DFT results

hexagonal AgPdLa [P-62m, no. 189] by DFT (r2SCAN) -> CIELAB lightness L* 73, color coordinate a* 5, b* 7, colour coordinate C* (CIELAB) 9
trigonal Os2TlRb3O8 [P-3m1, no. 164] by DFT (r2SCAN) -> hull distance 79 meV per atom, cohesive energy Ec 4.44 eV atom⁻¹, density 5.69 g cm⁻³, ΔEf with SOC -1.335 eV atom⁻¹
monoclinic UCu2K2Se4 [C2/m, no. 12] by r2SCAN+rVV10 -> hull distance 0.0 meV per atom, cohesive energy Ec 4.16 eV atom⁻¹, density 5.71 g cm⁻³, ΔEf with SOC -1.168 eV atom⁻¹
NbCu2Zn [P4/mmm] by DFT (r2SCAN) (remark: metallic, and in good metals electrons carry most of the heat) -> B/G ratio 3.02, longitudinal sound velocity 5.02 km/s, S-wave velocity VS 2.41 km/s, average speed of sound 2.71 km/s, Debye temperature 338 K, glass limit of κ_lat 0.96 W/(m K)
orthorhombic ScYSe3 [Pnma, no. 62] by hybrid DFT (HSE06) -> calculated Eg 2.12 eV
Ho2CuB8O16 [Pbam] by DFT (r2SCAN) (remark: 4f levels left out) -> linear pressure coefficient of Eg -7.4 meV/GPa, calculated band gap volume deformation potential 0.96 eV, calculated direct-gap volume deformation potential aV 0.96 eV, bulk modulus (K) 130 GPa
orthorhombic CdP6N12H4 [Cmce, no. 64] by r2SCAN shifted to the HSE06 gap -> threshold energy for direct absorption of 1 per micrometer 5.79 eV, calculated absorption onset energy minus bandgap 0.15 eV, threshold energy for direct absorption of 10 per micrometer 6.14 eV, direct optical absorption coefficient α at λ = 589 nm 0.00 per μm, maximum theoretical PV efficiency for a 0.5-micrometer-thick absorber (direct absorption only) 0.0 %
monoclinic AgCa4O5 [C2/m, no. 12], bands: r2scan by DFT (r2SCAN) -> frontier d-band width W 0.35 eV, magnitude of the largest tight-binding hopping matrix element of the frontier d bands 0.073 eV, energy spread of the frontier d-orbital levels 0.00 eV
orthorhombic MgSiN2 by DFT (r2SCAN) -> me*[010] 0.36 m0, me*[001] 0.37 m0, electron mass parallel to the a-axis 0.38 m0
La2ZnSi3 [Fmmm] by DFT (r2SCAN) -> reflectance at 450 nm 39 %, reflectance at 550 nm 47 %, reflectance at 633 nm 47 %, reflectance at 650 nm 49 %
trigonal Nb3SBr6Cl [P3m1, no. 156] by r2SCAN+rVV10 -> effective mass of conduction electrons within the a–b plane 7.3 m0, me*[001] 1.4 m0
ErZn12 deposited on AlN (10-10) by r2SCAN with HSE06 band edges (remark: this method failed its lab check; 4f levels left out) -> φBn 2.46 eV, φBp 3.15 eV